Rh2O3(II)-type alumina | r2SCAN | Al rms displacement from equilibrium along a, ⟨u_a²⟩^(1/2), at 298 K: 0.056 Å | rms vibrational amplitude of Al in the b direction at 298 K: 0.053 Å | rms thermal displacement of Al atoms parallel to c at 298 K: 0.054 Å | O rms displacement from equilibrium along a, ⟨u_a²⟩^(1/2), at 298 K: 0.058 Å | rms vibrational amplitude of O in the b direction at 298 K: 0.055 Å | rms thermal displacement of O atoms parallel to c at 298 K: 0.058 Å
monoclinic tritin octafluoride (P21/c) | r2SCAN+rVV10 | Sn rms displacement from equilibrium along a, ⟨u_a²⟩^(1/2), at 298 K: 0.115 Å | rms vibrational amplitude of Sn in the b direction at 298 K: 0.113 Å | rms thermal displacement of Sn atoms parallel to c at 298 K: 0.106 Å | F rms displacement from equilibrium along a, ⟨u_a²⟩^(1/2), at 298 K: 0.145 Å | rms vibrational amplitude of F in the b direction at 298 K: 0.136 Å | rms thermal displacement of F atoms parallel to c at 298 K: 0.132 Å
rhombohedral Sb4 Se3 (R-3m) | r2SCAN+rVV10 | rms thermal displacement of Sb atoms parallel to c at 298 K: 0.167 Å | root mean square atomic displacement (Sb, ⊥ c, 298 K): 0.114 Å | rms thermal displacement of Se atoms parallel to c at 298 K: 0.133 Å | root mean square atomic displacement (Se, ⊥ c, 298 K): 0.103 Å
tetragonal F1 Mn1 P1 Sr1 (P4/nmm) | r2SCAN | rms thermal displacement of F atoms parallel to c at 298 K: 0.104 Å | root mean square atomic displacement (F, ⊥ c, 298 K): 0.095 Å
monoclinic S6 Ti1 Zr2 (C2/m) | r2SCAN+rVV10 | S rms displacement from equilibrium along a, ⟨u_a²⟩^(1/2), at 298 K: 0.097 Å | rms vibrational amplitude of S in the b direction at 298 K: 0.084 Å | rms thermal displacement of S atoms parallel to c at 298 K: 0.094 Å
monoclinic lanthanum tantalate (P21/c) | r2SCAN | La rms displacement from equilibrium along a, ⟨u_a²⟩^(1/2), at 298 K: 0.088 Å | rms vibrational amplitude of La in the b direction at 298 K: 0.071 Å | rms thermal displacement of La atoms parallel to c at 298 K: 0.064 Å | Ta rms displacement from equilibrium along a, ⟨u_a²⟩^(1/2), at 298 K: 0.062 Å | rms vibrational amplitude of Ta in the b direction at 298 K: 0.059 Å | rms thermal displacement of Ta atoms parallel to c at 298 K: 0.073 Å
alpha-quartz SiO2 (P3221) | r2SCAN | rms thermal displacement of Si atoms parallel to c at 298 K: 0.072 Å | root mean square atomic displacement (Si, ⊥ c, 298 K): 0.076 Å | rms thermal displacement of O atoms parallel to c at 298 K: 0.103 Å | root mean square atomic displacement (O, ⊥ c, 298 K): 0.106 Å
tetragonal Ga2 Mg1 N4 Si1 (I-42m) | r2SCAN | rms thermal displacement of Mg atoms parallel to c at 298 K: 0.074 Å | root mean square atomic displacement (Mg, ⊥ c, 298 K): 0.064 Å | rms thermal displacement of Ga atoms parallel to c at 298 K: 0.060 Å | root mean square atomic displacement (Ga, ⊥ c, 298 K): 0.057 Å | rms thermal displacement of Si atoms parallel to c at 298 K: 0.053 Å | root mean square atomic displacement (Si, ⊥ c, 298 K): 0.053 Å
monoclinic Ba3 Bi4 Sc2 (C2/m) | r2SCAN+rVV10 | Ba rms displacement from equilibrium along a, ⟨u_a²⟩^(1/2), at 298 K: 0.126 Å | rms vibrational amplitude of Ba in the b direction at 298 K: 0.124 Å | rms thermal displacement of Ba atoms parallel to c at 298 K: 0.131 Å | Sc rms displacement from equilibrium along a, ⟨u_a²⟩^(1/2), at 298 K: 0.114 Å | rms vibrational amplitude of Sc in the b direction at 298 K: 0.115 Å | rms thermal displacement of Sc atoms parallel to c at 298 K: 0.127 Å
Nb3Br8 (P-3m1) | r2SCAN+rVV10 | rms thermal displacement of Nb atoms parallel to c at 298 K: 0.099 Å | root mean square atomic displacement (Nb, ⊥ c, 298 K): 0.080 Å | rms thermal displacement of Br atoms parallel to c at 298 K: 0.116 Å | root mean square atomic displacement (Br, ⊥ c, 298 K): 0.100 Å
monoclinic K2 O11 Sb4 (C2/m) | r2SCAN | K rms displacement from equilibrium along a, ⟨u_a²⟩^(1/2), at 298 K: 0.182 Å | rms vibrational amplitude of K in the b direction at 298 K: 0.307 Å | rms thermal displacement of K atoms parallel to c at 298 K: 0.203 Å | Sb rms displacement from equilibrium along a, ⟨u_a²⟩^(1/2), at 298 K: 0.066 Å | rms vibrational amplitude of Sb in the b direction at 298 K: 0.070 Å | rms thermal displacement of Sb atoms parallel to c at 298 K: 0.068 Å
orthorhombic Co1 H2 Na2 O6 P2 (P212121) | r2SCAN+U | Na rms displacement from equilibrium along a, ⟨u_a²⟩^(1/2), at 298 K: 0.147 Å | rms vibrational amplitude of Na in the b direction at 298 K: 0.145 Å | rms thermal displacement of Na atoms parallel to c at 298 K: 0.120 Å | Co rms displacement from equilibrium along a, ⟨u_a²⟩^(1/2), at 298 K: 0.085 Å | rms vibrational amplitude of Co in the b direction at 298 K: 0.088 Å | rms thermal displacement of Co atoms parallel to c at 298 K: 0.088 Å
trigonal Ba3 Mo1 O9 Ta2 (P-3m1) | r2SCAN+U | rms thermal displacement of Ba atoms parallel to c at 298 K: 0.076 Å | root mean square atomic displacement (Ba, ⊥ c, 298 K): 0.076 Å | rms thermal displacement of Ta atoms parallel to c at 298 K: 0.051 Å | root mean square atomic displacement (Ta, ⊥ c, 298 K): 0.052 Å | rms thermal displacement of Mo atoms parallel to c at 298 K: 0.051 Å | root mean square atomic displacement (Mo, ⊥ c, 298 K): 0.051 Å
rhombohedral Ag3 S1 Se3 V1 (R3m) | r2SCAN+rVV10 | rms thermal displacement of S atoms parallel to c at 298 K: 0.136 Å | root mean square atomic displacement (S, ⊥ c, 298 K): 0.167 Å
monoclinic sodium tellurite (P21/c) | r2SCAN | O rms displacement from equilibrium along a, ⟨u_a²⟩^(1/2), at 298 K: 0.111 Å | rms vibrational amplitude of O in the b direction at 298 K: 0.106 Å | rms thermal displacement of O atoms parallel to c at 298 K: 0.115 Å
monoclinic Ca5 S6 Sn1 (C2/m) | r2SCAN | Ca rms displacement from equilibrium along a, ⟨u_a²⟩^(1/2), at 298 K: 0.094 Å | rms vibrational amplitude of Ca in the b direction at 298 K: 0.094 Å | rms thermal displacement of Ca atoms parallel to c at 298 K: 0.095 Å | Sn rms displacement from equilibrium along a, ⟨u_a²⟩^(1/2), at 298 K: 0.106 Å | rms vibrational amplitude of Sn in the b direction at 298 K: 0.108 Å | rms thermal displacement of Sn atoms parallel to c at 298 K: 0.106 Å